{"formula": "barium hexafluoroiridate(IV)", "sg": "R-3m", "case": "biaxially strained by -1.5% in the (11-20) plane", "xc": "v2-sregTM", "magnetic moment [μ_B/atom]": 0.12}
{"formula": "Co2B", "sg": "I4/mcm", "case": "+0.8% biaxial strain in the (001) plane", "xc": "HSE06 hybrid DFT", "magnetic moment [μ_B/atom]": 1.00, "experiment": "unstrained Co2B (Al2Cu type, I4/mcm): saturation moment per atom 0.507 μB (bulk magnetic measurements)"}
{"formula": "Ba3NbFe2S9", "sg": "P-3m1", "xc": "HSE06 hybrid DFT", "magnetic moment [μ_B/atom]": 0.67}
{"formula": "Ba3SrO3", "sg": "P2_1/m", "xc": "r2SCAN meta-GGA", "remark": "the magnetic order is undecided", "magnetic moment [μ_B/atom]": 0.04}
{"formula": "Cu3Co(OH)6Cl2", "sg": "P2_1", "xc": "r2SCAN+U", "magnetic moment [μ_B/atom]": 0.00}
{"formula": "PtScO2", "sg": "R-3m", "xc": "r2SCAN meta-GGA", "magnetic moment [μ_B/atom]": 0.00}
{"formula": "MnAg2AuS4", "sg": "I-42m", "xc": "WC", "magnetic moment [μ_B/atom]": 0.25}
{"formula": "CdMnSe2", "sg": "Cm", "case": "+1.6% biaxial strain parallel to (001), zero out-of-plane strain", "xc": "PBE0", "magnetic moment [μ_B/atom]": 0.00}
{"formula": "FeCo3Pt", "sg": "P21/m", "case": "-0.75% biaxial strain in the (001) plane", "xc": "HISS", "remark": "doubtful: the cells may be in different spin or electronic states, so their differences needn't come from the stated change", "magnetic moment [μ_B/atom]": 1.92}
{"formula": "Ni3Pt2", "sg": "P2_1/m", "xc": "r2SCAN meta-GGA", "magnetic moment [μ_B/atom]": 0.60}
{"formula": "CaPr2Ni2", "sg": "R-3m", "xc": "r2SCAN meta-GGA", "remark": "4f moments left out; the magnetic order is undecided", "magnetic moment [μ_B/atom]": 0.00}
{"formula": "YGe64", "sg": "P-43m", "xc": "r2SCAN meta-GGA", "magnetic moment [μ_B/atom]": 0.00}